DFT results

## tetragonal Zr2Rh2AsP [P-4m2]
r²SCANh results
remark: doubtful: it includes the strain energy of another functional's geometry
excess enthalpy over a mechanical mixture of F-43m ZrRhAs and F-43m ZrRhP: 4.491 meV per atom